{"formula": "Hf2ZrCo9", "sg": "R-3m", "case": "(11-26) surface", "xc": "r2SCAN", "work function [eV]": 4.28}
{"formula": "Hg3SnPb2As3Sb3", "sg": "Cm", "xc": "SG4", "calculated band gap [eV]": 0.00}
{"formula": "Sn2Se3", "sg": "P-3m1", "xc": "PBEsol with spin–orbit coupling", "resistivity at 300 K [μΩ cm]": 72.0}
{"formula": "Ge5Si3", "sg": "P-43m", "xc": "HSE06", "remark": "doubtful: it includes the strain energy of another functional's geometry", "formation energy [eV per atom]": 0.02}
{"formula": "Sr2LaAgF8", "sg": "I4/mmm", "xc": "HSE06", "calculated smallest direct gap [eV]": 5.572}
{"formula": "BiPd3O6", "sg": "Cmmm", "xc": "r2SCAN", "unscreened plasma energy of free electrons [eV]": 2.31, "least unscreened plasma energy over polarisations [eV]": 1.92, "lowest plasmon [eV]": 8.44, "sunlight absorbed by an opaque piece [%]": 63, "daylight through a 10 nm film [%]": 38, "width of hyperbolic range [eV]": 0.00}
{"formula": "HfPtCuZn", "sg": "F-43m", "xc": "HSE06", "volume [Å³ per atom]": 15.7}
{"formula": "α-V2C (110)/hexagonal Ru (0001)", "xc": "r2SCAN+rVV10", "work of separation [J/m²]": 5.46, "shortest distance across [Å]": 2.23, "contact potential [eV]": -1.52}
{"formula": "La2RhPdGe4", "sg": "Amm2", "xc": "r2SCAN", "absorption of a small sphere in water (400 to 700 nm) [μm²/μm³]": 18, "absorption of a small sphere in water (700 to 1350 nm) [μm²/μm³]": 7.2}
{"formula": "FeCr2O8(NO2)", "sg": "C2/m", "xc": "r2SCAN+U+rVV10", "mean electron effective mass [electron masses]": 20.00}
{"formula": "TaRh2Al5", "sg": "I4/mmm", "xc": "PET-OMat-S (machine-learned potential)", "shear modulus (Hill average) [GPa]": 78.50, "Young's modulus (Hill average) [GPa]": 198.9, "elastic constant C11 [GPa]": 229.5, "elastic constant C12 [GPa]": 105.1, "elastic constant C13 [GPa]": 103.7, "elastic constant C33 [GPa]": 200.0}
{"formula": "C6H12O6", "sg": "P-1", "xc": "r2SCAN+rVV10", "calculated least direct gap [eV]": 5.87}
{"formula": "NbZrTi2N4", "sg": "Pmm2", "xc": "r2SCAN", "density of states within about 0.2 eV of the Fermi level [states/eV per atom]": 0.446}
{"formula": "CsHS", "sg": "P21/m", "case": "-1% biaxial strain in the (010) plane", "xc": "r2SCAN", "lowest optical phonon at the zone centre (negative if imaginary) [cm⁻¹]": 20.86, "mean electronic relative permittivity": 2.708, "long-wavelength refractive index (mean over directions)": 1.646}
{"formula": "Cu3GaO6", "sg": "Cmmm", "xc": "r2SCAN", "net magnetic moment [μB per atom]": 0.00}
{"formula": "Ba2MgB2S6(100) surface", "sg": "C2/m", "case": "outermost layer S, subsurface Ba", "xc": "r2SCAN", "surface energy [J/m²]": 0.47}
{"formula": "CuCdCr4Se8", "sg": "F-43m", "xc": "r2SCAN", "plasma frequency [eV]": 1.69, "rms Fermi velocity [×10⁵ m/s]": 2.63, "resistivity times mean free path [×10⁻¹⁶ Ω m²]": 46.6, "spin polarisation of current [%]": 61}
{"formula": "YRu", "sg": "P63/mmc", "xc": "PET-OMAD-S (machine-learned potential)", "bulk modulus [GPa]": 110}
{"formula": "LaPdAl6", "sg": "P4/mmm", "xc": "r2SCAN", "plasma frequency [eV]": 4.20, "rms Fermi velocity [×10⁵ m/s]": 7.54, "resistivity times mean free path [×10⁻¹⁶ Ω m²]": 22.6, "lowest plasma frequency [eV]": 3.47, "highest plasma frequency [eV]": 4.52, "resistivity times mean free path along best axis [×10⁻¹⁶ Ω m²]": 20.6}
{"formula": "Pt7Ga3", "sg": "C2/m", "xc": "r2SCAN", "interband ε2 (3 eV)": 14, "interband ε2 (5 eV)": 7.5}
{"formula": "Mg2Ni3In", "sg": "P63/mmc", "xc": "r2SCAN", "width of hyperbolic range [eV]": 0.00, "mean interband ε2 from 800 to 2500 nm": 42}
{"formula": "SrMgF4", "sg": "P21/c", "xc": "r2SCAN", "gap slope with pressure [meV/GPa]": 78.3, "calculated gap slope with log volume [eV]": -5.35, "calculated least direct gap slope with log volume [eV]": -5.35, "hydrostatic bulk modulus [GPa]": 68.3}
{"formula": "FeS", "sg": "Cmme", "measured": "FeS (phase not stated): formation enthalpy = -95.06 kJ/mol (298 K)", "xc": "r2SCAN+rVV10", "formation energy [eV per atom]": -0.53}
{"formula": "La3PtO7", "sg": "Cmcm", "xc": "r2SCAN", "site moments (Pt) [μB]": 0.31}
{"formula": "YbMn4Cm3O12", "sg": "Pm", "xc": "r2SCAN+U", "formation energy [eV per atom]": -2.87}
{"formula": "narsarsukite (Na2TiSi4O11)", "xc": "r2SCAN", "field gradient Vzz (Na) [×10²¹ V/m²]": 1.20, "field gradient's asymmetry (Na)": 0.28, "quadrupole coupling size (Na) [MHz]": 3.01, "highest NQR line (Na) [MHz]": 1.52, "field gradient Vzz (Ti) [×10²¹ V/m²]": -4.78, "field gradient's asymmetry (Ti)": 0.00}
{"formula": "Ga3AlN4", "sg": "Cm", "measured": "Al0.25Ga0.75N (alloy): optical gap = 4.2 eV (film, nanostructure, 10 K, approximate absorption edge, waveguide layer in GaN quantum dot heterostructure, photoluminescence excitation)", "xc": "r2SCANh", "calculated band gap [eV]": 3.68}
{"formula": "Na2GaF5", "sg": "P4/mmm", "xc": "PBEsol+D3(BJ)", "mean electron effective mass [electron masses]": 0.58}
{"formula": "FeSeS", "sg": "P21/c", "xc": "r2SCAN+rVV10", "formation energy [eV per atom]": -0.44}
{"formula": "CaCoB14", "sg": "Imma", "xc": "r2SCAN", "mean spins with what they induce (Co) [μB]": 2.55}
{"formula": "Mg2Sc3Pd4", "sg": "P-3m1", "xc": "PBEsol", "bulk modulus [GPa]": 95}
{"formula": "FeIr2Zn", "sg": "P4/mmm", "case": "biaxially strained by +1% in the (001) plane", "xc": "r2SCAN+SOC", "calculated band gap [eV]": 0.00}